Calculated properties

| Crystal | Space group | System | Functional | Remark | Result | experiment |
|---|---|---|---|---|---|---|
| MgTa2O6(101) contacted by V3Sn(100) | - | - | r²SCAN+rVV10 with HSE06 band edges | this method failed a lab check: a barrier's change between two metals on one substrate | electron barrier height 0.53 eV; hole barrier height 3.92 eV | - |
| HfTiO4 | Cmmm | holes | r²SCAN+SOC | - | max. power factor/τ (T = 300 K) 5.9 ×10¹⁰ W/(m K² s); max. power factor/τ (T = 600 K) 16 ×10¹⁰ W/(m K² s); max. power factor/τ (T = 900 K) 31 ×10¹⁰ W/(m K² s) | - |
| BaPtAs2 | Cmcm | - | r2SCAN | - | electronic density of states N(EF) with SO coupling 0.32 per eV per atom | - |
| triclinic RbCoO2 | #2 | - | r²SCAN+U | - | volumetric mass density 4.28 g/cc; signed distance to the hull of all other phases (positive above) 34 meV per atom | RbCoO2 (orthorhombic, Pbca): density 4.46 g/cm³ (powder, directly measured, not X-ray density) |
| monoclinic Li3BiMnO6 | #5 | - | r²SCAN+U | - | max. atomic-sphere spin moment ms 2.63 μB | - |
| orthorhombic ordered Ba0.5Ca0.5Al2O4 | #44 | - | r2SCAN | - | phonon cutoff frequency 953 cm-1; maximum ωLO(Γ) 953 cm-1; ⟨ωph⟩ 430 cm-1; Debye temperature θD from the average phonon frequency 826 K; largest gap in the phonon spectrum 0 cm-1; E_ZPE 80.0 meV per atom | - |
| monoclinic HfRhPt4 | #12 | - | r2SCAN | - | average imaginary part of the interband relative permittivity (800–2500 nm) 59 | - |
| cubic Sr2MnAlO6 | #225 | - | r²SCAN+U | - | CIELAB lightness 40; CIELAB a* (+ red, − green) -1; CIE 1976 b* coordinate -13; C* value in CIELAB color space 13 | - |
| defect stannite HgIn2Te4 | - | - | PBE0 | - | rigidity modulus μ of the isotropic aggregate 14.5 GPa; Young's modulus (isotropic average) 36.6 GPa; isotropic Poisson's ratio 0.261; elastic modulus C11 39.1 GPa; elastic modulus C12 24.2 GPa; elastic modulus C13 17.2 GPa | C11 43.1 GPa (defect stannite, single crystal, 77 K or room temperature, ultrasonic pulse superposition), C12 25.4 GPa (defect stannite, single crystal, 77 K, ultrasonic), C13 21.8 GPa (defect stannite, single crystal, ultrasonic pulse superposition) |
| orthorhombic MgZn2Al3 | #71 | - | r2SCAN | - | ωp 6.30 eV; √⟨v_F²⟩ 9.43 ×10⁵ m/s; product of resistivity and mean free path 12.3 ×10⁻¹⁶ Ω m²; smallest intraband plasma frequency 5.85 eV; maximum Drude plasma frequency 6.79 eV; ρ0λ along the best axis 10.9 ×10⁻¹⁶ Ω m² | - |
| LaAl | Pbcm | - | r2SCAN | - | interband contribution to ε2 at 3 eV 12; interband contribution to ε2 at 5 eV 7.7 | - |
| cubic LaMgAuGa | #216 | - | r2SCAN | - | electronic DOS at the Fermi energy 0.38 per eV per atom | - |
| Cu3B7O13I boracite | - | - | r²SCAN+U | - | I quadrupolar coupling constant CQ (absolute value) 0.453 MHz; I NQR frequency ν_NQR (highest line) 0.136 MHz | - |
| RbSeBr3 | P1 | - | r²SCAN+rVV10 | - | electron effective mass me* (4° off the b-axis) 0.36 mₑ; conduction-band effective mass at 16° from the c axis 2.5 mₑ; mn* at 6° to the bc-plane normal 9.8 mₑ | - |
| orthorhombic Sc4O4Se3 | #38 | - | r²SCAN+rVV10, averaged at 300 K | - | mean hole effective mass mh* 0.49 mₑ | - |
| cubic HfWZn4 | #216 | - | r2SCAN | - | optical reflectivity R at 450 nm 47 %; optical reflectivity R at 550 nm 47 %; optical reflectivity R at 633 nm 47 %; optical reflectivity R at 650 nm 46 % | - |
| orthorhombic Al3VO4Cl4 | #42 | - | rev-vdW-DF2+U | - | magnetic moment per atom 0.17 μB per atom | - |
| PtSi(100) grown on Ge(111) | - | - | r²SCAN+rVV10 | this method failed a lab check: work of separation | work of separation W_sep 2.17 J/m^2 | - |
| monoclinic MoP2 | #12 | at 12 GPa | LDA | - | volume 13.4 Å³/atom | - |
| MgMn2O4 | I41/amd | (001) surface, ending in half a plane of Mg over Mn2O4, from the bulk band edges | r²SCAN+U | - | surface electron affinity (EA) 3.88 eV | - |
| MgAl2O4(100) grown on SrTiO3(100), coincidence cell 2 | - | - | r²SCAN+rVV10 | - | shortest interatomic distance across the interface 1.87 Å | - |
| CsHSO4 | P21/c | - | r2SCAN | - | average QTAIM charge of Cs 0.93 e; average QTAIM charge of H 0.66 e; average QTAIM charge of S 4.03 e; average QTAIM charge of O -1.40 e | - |
| tetragonal ordered Cd0.25Zn0.75Se | #115 | (114) facet, top layer CdZn3Se4, then CdZn3Se4, from the bulk band edges | HSE06 | - | valence band maximum below the vacuum level 6.24 eV | - |
| Ca2Pd3In | R-3m | - | MS-B86bl | - | volume 20.5 Å³/atom | - |
| Rb3Dy2BiTe6 | C2/m | - | HSE06 | 4f levels left out | calculated E_gap 2.67 eV | - |
| PbUV2O9 | P21/c | - | r2SCAN | - | Vzz at the Pb nucleus -13.6 ×10²¹ V/m²; ηQ(Pb) 0.85; Vzz at the U nucleus 82.9 ×10²¹ V/m²; ηQ(U) 0.37 | - |
| ScHf2Zn2 | Cmcm | - | r2SCAN | - | real permittivity ε′ at 633 nm 3.4; absorptive part ε2 of the complex permittivity for 633 nm light 23 | - |
| TlV3O6(SeO3)2 | P63 | - | HSE06 | - | calculated smallest direct band-gap energy Eg,dir 4.01 eV; calculated Eg^SOC 3.93 eV; calculated minimum direct band gap with spin-orbit coupling 4.01 eV | - |
| triclinic V2SiSe5 | #2 | - | r²SCAN+rVV10 | - | magnetic moment per atom 0.00 μB per atom | - |
| Ba3Sr3AsP2Br3 | Cm | - | GAM | - | one-third of the trace of the high-frequency dielectric tensor 5.520; mean long-wavelength refractive index 2.349 | - |
| monoclinic Fe5Rh2Pt5 | #12 | - | r2SCAN | - | magnitude of the Rh spin magnetic moment with spin-orbit coupling 0.53 μB; magnitude of the Pt spin magnetic moment with spin-orbit coupling 0.36 μB; total spin magnetization with SOC 18.52 μB per formula unit | - |
| tetragonal TaSiAs | #129 | n-type carriers | HSE06+SOC | - | S (600 K, doping 1e+18 cm⁻³) 2 μV K⁻¹; S (600 K, doping 1e+19 cm⁻³) 1 μV K⁻¹; S (600 K, doping 1e+20 cm⁻³) 0 μV K⁻¹; S (600 K, doping 1e+21 cm⁻³) -16 μV K⁻¹ | - |